DFT results

crystal  symmetry  method  result
V2NiGe  P2_1/m  r²SCAN  magnitude of e²qQ/h at the Ge site 28.7 MHz; position of the highest-frequency peak in the germanium NQR spectrum 4.75 MHz
LaNiRh  P-6m2  r²SCAN  magnitude of e²qQ/h at the Ni site 16.8 MHz; position of the highest-frequency peak in the nickel NQR spectrum 8.39 MHz; Vzz(Rh) 0.56 ×10²¹ V/m²; asymmetry parameter η of the Rh EFG tensor 0.00
La2Ni4GaAs3  P-4m2  r²SCAN  magnitude of e²qQ/h at the Ga site 37.1 MHz; position of the highest-frequency peak in the gallium NQR spectrum 18.6 MHz
RbNaInI6  P1  r2SCAN+rVV10  magnitude of e²qQ/h at the Na site 1.62 MHz; position of the highest-frequency peak in the sodium NQR spectrum 0.830 MHz; Vzz(In) -6.85 ×10²¹ V/m²; asymmetry parameter η of the In EFG tensor 0.29; magnitude of e²qQ/h at the In site 128 MHz; position of the highest-frequency peak in the indium NQR spectrum 21.2 MHz
CaMg14ZnO16  P4/mmm  r²SCAN  magnitude of e²qQ/h at the Zn site 2.35 MHz; position of the highest-frequency peak in the zinc NQR spectrum 0.705 MHz
MgAl  Pmma  r²SCAN  magnitude of e²qQ/h at the Al site 1.16 MHz; position of the highest-frequency peak in the aluminum NQR spectrum 0.325 MHz
KNaTiS3  Cmcm  r2SCAN+rVV10  magnitude of e²qQ/h at the Na site 0.845 MHz; position of the highest-frequency peak in the sodium NQR spectrum 0.473 MHz; Vzz(Ti) 1.01 ×10²¹ V/m²; asymmetry parameter η of the Ti EFG tensor 0.71; magnitude of e²qQ/h at the Ti site 6.05 MHz; position of the highest-frequency peak in the titanium NQR spectrum 1.23 MHz
Mg30AlVO32  P4/mmm  r2SCAN+U  magnitude of e²qQ/h at the V site 1.07 MHz; position of the highest-frequency peak in the vanadium NQR spectrum 0.228 MHz
LaInWO6  P-31c  r²SCAN  magnitude of e²qQ/h at the O site 1.13 MHz; position of the highest-frequency peak in the oxygen NQR spectrum 0.303 MHz
CaMo2Si2C  P4/mmm  r²SCAN  magnitude of e²qQ/h at the Mo site 9.77 MHz; position of the highest-frequency peak in the molybdenum NQR spectrum 2.83 MHz; Vzz(Si) 0.17 ×10²¹ V/m²; asymmetry parameter η of the Si EFG tensor 0.00; Vzz(C) 2.96 ×10²¹ V/m²; asymmetry parameter η of the C EFG tensor 0.00
barium bromate  Fdd2  r²SCAN  magnitude of e²qQ/h at the Br site 338 MHz; position of the highest-frequency peak in the bromine NQR spectrum 169 MHz
LuTiO3 perovskite  -  r2SCAN+U  magnitude of e²qQ/h at the Ti site 42.5 MHz; position of the highest-frequency peak in the titanium NQR spectrum 8.75 MHz
LiGaThCl6  P-31c  r2SCAN+rVV10  magnitude of e²qQ/h at the Ga site 0.091 MHz; position of the highest-frequency peak in the gallium NQR spectrum 0.046 MHz; Vzz(Th) 7.17 ×10²¹ V/m²; asymmetry parameter η of the Th EFG tensor 0.00; magnitude of e²qQ/h at the Th site 539 MHz; position of the highest-frequency peak in the thorium NQR spectrum 162 MHz
LiCu2F5  Cmcm  r2SCAN+U  magnitude of e²qQ/h at the Cu site 125 MHz; position of the highest-frequency peak in the copper NQR spectrum 66.2 MHz
CaGa2Sb2  P6_3/mmc  r2SCAN+rVV10  magnitude of e²qQ/h at the Ga site 21.8 MHz; position of the highest-frequency peak in the gallium NQR spectrum 10.9 MHz; Vzz(Sb) -10.3 ×10²¹ V/m²; asymmetry parameter η of the Sb EFG tensor 0.00; magnitude of e²qQ/h at the Sb site 136 MHz; position of the highest-frequency peak in the antimony NQR spectrum 40.7 MHz
Cs2K3NiAs2  P6_3/mmc  r2SCAN+rVV10  magnitude of e²qQ/h at the Ni site 7.12 MHz; position of the highest-frequency peak in the nickel NQR spectrum 3.79 MHz; Vzz(As) -7.48 ×10²¹ V/m²; asymmetry parameter η of the As EFG tensor 0.12; magnitude of e²qQ/h at the As site 56.2 MHz; position of the highest-frequency peak in the arsenic NQR spectrum 28.2 MHz
C8H8BrClO  P2_1/c  r2SCAN+rVV10  magnitude of e²qQ/h at the Br site 527 MHz; position of the highest-frequency peak in the bromine NQR spectrum 264 MHz; Vzz(Cl) 34.8 ×10²¹ V/m²; asymmetry parameter η of the Cl EFG tensor 0.09; magnitude of e²qQ/h at the Cl site 68.8 MHz; position of the highest-frequency peak in the chlorine NQR spectrum 34.4 MHz
BaTa2O6  Pmma  r²SCAN  magnitude of e²qQ/h at the Ta site 1341 MHz; position of the highest-frequency peak in the tantalum NQR spectrum 283 MHz
K2CaSn2S4  C2/m  r2SCAN+rVV10  magnitude of e²qQ/h at the Ca site 0.972 MHz; position of the highest-frequency peak in the calcium NQR spectrum 0.208 MHz; Vzz(Sn) -17.8 ×10²¹ V/m²; asymmetry parameter η of the Sn EFG tensor 0.22
CuSbTeO6  P-31c  r2SCAN+U  magnitude of e²qQ/h at the O site 7.32 MHz; position of the highest-frequency peak in the oxygen NQR spectrum 2.02 MHz
K3Zr(SO4)F5·H2O  P2_1/c  r²SCAN  magnitude of e²qQ/h at the S site 4.69 MHz; position of the highest-frequency peak in the sulfur NQR spectrum 2.61 MHz
Ca2MnGaO5  Ima2  r2SCAN+U  magnitude of e²qQ/h at the Mn site 9.34 MHz; position of the highest-frequency peak in the manganese NQR spectrum 2.80 MHz; Vzz(Ga) -7.72 ×10²¹ V/m²; asymmetry parameter η of the Ga EFG tensor 0.31; magnitude of e²qQ/h at the Ga site 31.9 MHz; position of the highest-frequency peak in the gallium NQR spectrum 16.2 MHz
Ca2Pd3GaSi4  P-4m2  r²SCAN  magnitude of e²qQ/h at the Ga site 16.4 MHz; position of the highest-frequency peak in the gallium NQR spectrum 8.19 MHz
C12H16K2MgN12O16  C2/m  r2SCAN+rVV10  magnitude of e²qQ/h at the Mg site 3.08 MHz; position of the highest-frequency peak in the magnesium NQR spectrum 0.902 MHz